Computed values

GeInBiSe (space group P3m1, trigonal)
functional: r2SCAN+D3(BJ)
cell volume: 121.6 Å³
number of formula units Z: 1

Li5Fe4O9 (space group C2/m, monoclinic)
functional: r2SCAN+U
cell volume V (36 atoms): 315.4 Å³
volume per atom: 8.760 Å³

MgTiFe4 (space group F-43m, cubic)
functional: PET-OMat-S (machine-learned potential)
volume of the unit cell (Z = 4): 309.8 Å³

TiSi3O8 (space group P3m1, trigonal)
functional: SevenNet-l3i5+D3(BJ) (machine-learned potential)
volume of the unit cell (12 atoms): 226.5 Å³
volume per atom: 18.88 Å³

In5Ga3Sb8 (space group R3m, rhombohedral)
functional: hybrid DFT (HSE06)
cell volume (hexagonal axes): 1572 Å³
number of formula units Z: 3
volume per atom: 32.75 Å³

SnGe2SiO8 (space group Cmmm, orthorhombic)
functional: DFT (r2SCAN)
volume of the unit cell: 230.4 Å³
number of formula units Z: 2

Mg2RhSb (space group F-43m)
functional: r2SCAN+rVV10
conventional cell volume: 282.9 Å³
number of atoms in the cell: 16
volume per atom: 17.68 Å³

Ge3As4 (space group P63/m, hexagonal)
functional: DFT (LDA)
volume of the conventional unit cell (14 atoms): 356.5 Å³

Y3RhIrPtZn3 (space group P-6, hexagonal)
functional: DFT (r2SCAN)
cell volume (9 atoms): 171.6 Å³

In3AlSbAs3 (space group Pm, monoclinic)
functional: r2SCAN+SOC
unit cell volume: 227.9 Å³
number of formula units Z: 1

Sn2GeC (space group I212121)
functional: PET-OMAD-S (machine-learned potential)
unit cell volume: 335.1 Å³
number of formula units Z: 4

Pb(OH)2 (space group P-3m1)
functional: r2SCAN+rVV10
unit cell volume: 62.75 Å³
number of atoms in the cell: 5
volume per atom: 12.55 Å³